{"compound": "K₂GaBiO₄", "space_group": "P2/m", "method": "PBEsol", "conventional cell volume (8 atoms) [Å³]": 117.9}
{"compound": "Na₂CoS₂", "space_group": "P4̄m2", "method": "r2SCAN", "conventional cell volume [Å³]": 94.35, "number of atoms in the cell": 5}
{"compound": "BaSrSc4S4Se4", "space_group": "C222", "method": "PET-OMAD-S (machine-learned potential)", "conventional cell volume (28 atoms) [Å³]": 775.6, "volume per atom [Å³]": 27.70}
{"compound": "InB₄P₃As₂", "space_group": "Imm2", "method": "PET-OMAD-S (machine-learned potential)", "conventional cell volume (Z = 2) [Å³]": 290.5}
{"compound": "Ta₂CN", "space_group": "P6₃/mmc", "method": "r2SCAN", "conventional cell volume [Å³]": 88.80, "number of atoms in the cell": 8}
{"compound": "Li₂PdAg₂", "space_group": "R3̄m", "method": "r2SCAN", "conventional cell volume (hexagonal axes) [Å³]": 231.0, "number of atoms in the cell": 15}
{"compound": "SiGe", "space_group": "P3m1", "method": "GFN1-xTB (tight binding)", "conventional cell volume [Å³]": 184.8, "number of atoms in the cell": 8}
{"compound": "4H-stannic sulfide", "method": "r2SCAN+D3(BJ)", "conventional cell volume [Å³]": 137.9, "number of formula units Z": 2}
{"compound": "Lu₆V₆Cu₁₆Al", "space_group": "I4/mmm", "method": "PBE", "conventional cell volume (58 atoms) [Å³]": 918.7, "volume per atom [Å³]": 15.84}
{"compound": "CoMo₃", "space_group": "Immm", "method": "PBEsol", "remark": "not the ground state", "conventional cell volume [Å³]": 113.7, "number of formula units Z": 2}
{"compound": "L12 ScPt3", "space_group": "Pm-3m", "method": "PBE+D3", "conventional cell volume [Å³]": 62.00, "number of atoms in the cell": 4}
{"compound": "LBO", "space_group": "Cm", "method": "r2SCANh", "conventional cell volume (18 atoms) [Å³]": 178.9}